First-principles data

According to r2SCAN, Hf3 O8 Ti1 in P-1 (remark: without LO-TO splitting) has a highest Γ-point phonon frequency of 784 cm^-1.

At the r2SCAN level, NiPt in Cmm2 shows a N(EF) with SOC of 1.00 per eV per atom and a cohesive energy Ec including the spin-orbit interaction of 4.92 eV atom⁻¹.

According to WC, Mg1 O3 Zn2 in P-3m1 (+0.8% equibiaxial strain in (0001)) has a ΔE vs. the undeformed cell of 1.068 meV atom⁻¹ and an average in-plane stress (tensile positive) of 2.407 GPa.

According to r2SCAN, Cr1 La1 S3 in Pnma has an E_form of -1.78 eV atom⁻¹.

According to r²SCAN shifted to the HSE06 gap, Pb2TcF8 in C2/m has a static refractive index n(0) of 1.69, a high-frequency dielectric constant of 2.87, a n(589 nm) of 1.72, a long-wavelength birefringence of 0.035, a 589 nm birefringence of 0.036 and an Abbe no. of 41.

At the r2SCAN level, Ga1 Pd1 Sc1 Y1 in Amm2 shows a volume-normalised absorption cross-section of a small spherical particle in water over 400–700 nm of 22 μm²/μm³ and a volume-normalised absorption cross-section of a small spherical particle in water over 700–1350 nm of 6.1 μm²/μm³.

At the HSE06 level, the (111) surface plane of Ba2 O2 Ru1 Se2 in C2/m (outermost layer O, subsurface Se, from the bulk band edges) shows a surface IP of 4.59 eV.

According to r²SCAN+D4, Bi2 Ge1 Te4 in R-3m has an E_form of -0.19 eV atom⁻¹. Experimentally, it has a formation enthalpy of -114 kJ/mol.

According to r²SCAN+U, Ba3 Fe1 O9 Sn2 in P-3m1 has an intraband plasma frequency of 1.35 eV, an rms electron group velocity at EF of 3.55 ×10⁵ m/s, an electrical resistivity times electron MFP of 98.4 ×10⁻¹⁶ Ω m², a minimum unscreened plasma frequency of 0.92 eV, a max. plasma freq. of 1.52 eV and a resistivity–mean free path product along the best axis of 78.8 ×10⁻¹⁶ Ω m².

According to r2SCAN, Fr3 Lu2 S6 Y1 in C2/m (pressurized to 1 GPa) (remark: doubtful) has a me* of 0.43 m_e.

According to r2SCAN, Ba8RhPd5 in I-4 has a K0 of 28 GPa.

At the r2SCAN level, YRhGe3 in I4mm (remark: metallic, and in good metals electrons carry most of the heat) shows a B/G of 2.73, a longitudinal acoustic velocity of 4.76 km/s, a speed of sound (transverse waves) of 2.36 km/s, an average speed of sound of 2.65 km/s, a T_Debye of 296 K and a minimum phonon thermal conductivity of 0.74 W/mK.

According to r2SCAN, La1 Mn1 O1 Te2 in C2/m (temperature: 300 K) has an upper cut-off frequency enclosing 50% of the integrated spectral thermal conductivity κ(ω) of 51 cm^-1 and an upper cut-off frequency enclosing 90% of the integrated spectral thermal conductivity κ(ω) of 90 cm^-1.

At the LDA level, the neutral point defect Sn(Pb) (site 3 of 4) in Pb4 S7 Sn3 in Cm (supercell size: 42 atoms, reference: pure elements) (remark: doubtful: it includes the strain energy of another functional's geometry) shows a formation energy E_f of 0.29 eV.

According to PBEsol, Al2 Nb1 Rh4 Ti1 in Pmm2 (at the lattice parameters of TiNbCo4Al2) has an EPC constant λ of 0.429 and a mean free path le of conduction electrons at room temperature of 3.360 nm.

According to r²SCAN shifted to the HSE06 gap, Li2BaSbH in Cmcm has a static refractive index n(0) of 2.75, a high-frequency dielectric constant of 7.57, a n(589 nm) of 3.30, a long-wavelength birefringence of 0.114, a 589 nm birefringence of 0.500 and a direct-transition absorption onset at α = 1 × 10⁴ cm⁻¹ of 1.68 eV.

At the r2SCAN level, As1 Co2 Ge1 in P2_1/c shows a R(450 nm) of 43 %, a R(550 nm) of 47 %, a R(633 nm) of 52 % and a R(650 nm) of 52 %.

According to r2SCAN, O4 Rb2 Te1 in Ama2 has a hole effective mass along the a axis of 5.4 m_e, a hole effective mass along the c axis of 18 m_e and a mh* along b of 26 m_e.

According to r2SCAN, InNb6Te8 in P-6 has a PDOS(EF) of indium 5s orbitals per eV per atom of In of 0.040, a PDOS(EF) of indium 5p orbitals per eV per atom of In of 0.51, a PDOS(EF) of niobium 4d orbitals per eV per atom of Nb of 0.56, a PDOS(EF) of tellurium 5s orbitals per eV per atom of Te of 0.008 and a PDOS(EF) of tellurium 5p orbitals per eV per atom of Te of 0.12.

According to r2SCAN, Pd15Cu4Cd in P4/mmm has a crystallographic density Dx of 11.26 g/cm^3, a signed distance to the hull of all other phases (positive above) of 8 meV atom⁻¹, an energy of cohesion of 4.00 eV atom⁻¹ and a total density of states (TDOS) at EF of 1.07 per eV per atom.

At the r2SCAN level, Cr1 Ga1 Ir1 Mn1 in F-43m shows a calculated energy band gap of 0.00 eV.

According to r²SCAN+SOC, As1 Au1 Ba2 in Fm-3m (remark: The undoped crystal's own electrons and holes change the coefficient by 10 μV/K or more up to 10¹⁸ per cm³ at 600 K and up to 10¹⁹ at 900 K, and the second set's often at heavier doping and lower temperature too. Those values hang on the gap, and on giving electrons and holes the same relaxation time. r2SCAN usually makes a gap too narrow. HSE06 gives these bands a gap of 0.86 eV) has an undoped Seebeck coefficient at 600 K in the density-of-states scattering model of -513 μV K⁻¹ and an undoped Seebeck coefficient at 900 K in the density-of-states scattering model of -357 μV K⁻¹.

At the r²SCAN+rVV10 level, Br2 I1 Tl3 in P-3m1 shows a me* of 0.32 m_e.

According to r²SCAN+rVV10, Ca3 P1 Sb1 in Pnma (temperature: 600 K) has a κL along a of 0.76 W/mK, a lattice thermal conductivity along the b axis of 0.87 W/mK and a c-axis phonon thermal conductivity kph of 0.74 W/mK.